Calculated properties

amorphous Co65Nb20Fe15 by DFT-r2SCAN (remark: a learned potential made the glass; some cells are partly ordered) → mass density 8.72 g/cm^3
Rh3InSn (space group R-3m, rhombohedral) by DFT-r2SCAN → compression modulus 148 GPa
YAg2BiS4 (space group P2/m, monoclinic) by DFT-r2SCAN → calculated minimum direct band gap with spin-orbit coupling 1.35 eV
Fe5Co3 (space group Pmmm, orthorhombic) by DFT-r2SCAN → magnetization 2.45 T, spin polarisation at the Fermi level -6 %
Sc2AsBi (space group R-3m, rhombohedral) by DFT-r2SCAN → volume 23.7 Å^3/atom
ReOs3 (space group P63/mmc, hexagonal) by Meep, on r2SCAN → wire grid polarizer contrast ratio at 193 nm 19.4 dB, optical transmission through the wire-grid polarizer (WGP) at 193 nm 42 %
Ba3InRhO6 (space group R-3c, rhombohedral) by DFT-r2SCAN → average frequency weighted by the Ba partial VDOS 110 cm^-1, average frequency weighted by the In partial VDOS 165 cm^-1, average frequency weighted by the Rh partial VDOS 246 cm^-1, average frequency weighted by the O partial VDOS 371 cm^-1
K4RhSbCl12 (space group P4/mmm) by DFT-HSE06 → calculated energy gap including spin-orbit interaction 1.32 eV
Ba2Pd(PO4)2 (space group C2/m, monoclinic) by DFT-r2SCAN → elastic modulus c46 9.6 GPa
HfCuGa (space group P-6m2, hexagonal) by DFT-r2SCAN → Vzz at the Cu nucleus -0.61 ×10²¹ V/m², EFG asymmetry parameter η at the Cu site 0.00, absolute value of the nuclear quadrupole coupling constant of copper 3.26 MHz, highest Cu NQR frequency 1.63 MHz, Vzz at the Ga nucleus 8.82 ×10²¹ V/m², EFG asymmetry parameter η at the Ga site 0.00
BaIn2Te2Se2 (space group Cccm, orthorhombic) by r2SCAN+rVV10 → average frequency weighted by the Ba partial VDOS 76 cm^-1, average frequency weighted by the In partial VDOS 119 cm^-1, average frequency weighted by the Te partial VDOS 99 cm^-1, average frequency weighted by the Se partial VDOS 127 cm^-1
tetragonal SrS2 (001)/monoclinic Cu2SiS3 (010) by r2SCAN+rVV10 with HSE06 band edges → valence band offset Ev(SrS2) − Ev(Cu2SiS3) 0.616 eV, conduction band offset Ec(SrS2) − Ec(Cu2SiS3) 0.486 eV
Y3MnAu5 (space group R-3, rhombohedral) by DFT-r2SCAN → highest spin moment in any atom-centred sphere 4.21 μ_B
amorphous Si78Zr22 oxynitride with 51% N by r2SCAN with HSE06's shift (remark: a learned potential made the glass) → calculated E_Tauc 3.979 eV, RI at 633 nm 1.951
Ir (110)/ML WSSe (Se side down) junction by r2SCAN+rVV10 → work of adhesion W_adh for rigid separation 1.697 J/m², vertical distance between the monolayer and the surface 2.318 Å, WF of the contact 4.847 eV
MgxZn1−xSiN2 (x = 0.25) (space group Pna21, orthorhombic), statistically disordered mixed crystal by DFT-r2SCAN → ΔH_mix -0.7 meV/atom, regular-solution interaction parameter -0.015 eV per shared site, ρ 4.46 g/cm^3, relative volume deviation from Vegard's law 0.0 %
Ca8PtAu2 (space group C2/m, monoclinic) by DFT-r2SCAN → luminous transmittance of a 10 nm thick film 49 %, hyperbolic bandwidth 0.00 eV, avg. Im ε_inter for λ from 800 to 2500 nm 31
C6H4CdN2O4S3 (space group P212121, orthorhombic) by r2SCAN+rVV10 → m*_DOS (electrons) 12 m_e, effective DOS Nc (T = 300 K) 1e+21 cm^-3, energy separation between the two lowest conduction bands 0.00 eV, mh* 5.4 m_e, m*_DOS,h 5.0 m_e, 300 K effective density of valence-band states NV 2.8e+20 cm^-3
MgCdSe2 (space group P-4m2, tetragonal) by r2SCAN and r2SCAN+rVV10 (remark: signs depend on the cell's orientation) → clamped-ion electro-optic coefficient r51 1.80 pm/V, clamped-ion electro-optic coefficient r13 1.78 pm/V
Am5CmN6 (space group C2/m) by DFT-r2SCAN → number of electrons in occupied 5f states per curium atom 7.0, centre of gravity of the filled curium 5f states with respect to the Fermi energy -2.70 eV, occupation n_2p per N atom 3.8, mean energy of the filled nitrogen 2p states measured from the Fermi level -2.71 eV
BaCo2(PO4)2 (space group R-3, rhombohedral), (0001) slab, outermost layer Co, subsurface 3 O by r2SCAN+U → surface formation energy 0.98 J/m²
PdAu2Te4 (space group Imma, orthorhombic) by r2SCAN+rVV10 → imaginary part of the interband dielectric function at 0.5 eV 43, imaginary part of the interband dielectric function at 0.75 eV 42, imaginary part of the interband dielectric function at 1 eV 41, imaginary part of the interband dielectric function at 1.25 eV 34, imaginary part of the interband dielectric function at 1.5 eV 24, imaginary part of the interband dielectric function at 2 eV 14
PdAg7 (space group Fm-3m) by DFT-r2SCAN (remark: metallic, and in good metals electrons carry most of the heat) → electronic contribution to the thermal conductivity at 300 K (Wiedemann–Franz law) 330 W/m·K, ratio of bulk modulus to shear modulus 3.22, longitudinal sound velocity 3.88 km/s, transverse wave speed cT 1.82 km/s, average elastic wave velocity vm 2.05 km/s, θ_Debye 237 K, minimum lattice thermal conductivity 0.63 W/m·K
HgZn2S3 (space group P3m1, trigonal), (11-20) slab, 3.9 Å film by r2SCAN+SOC (remark: doubtful: it includes the strain energy of another functional's geometry) → surface formation energy 0.31 J/m²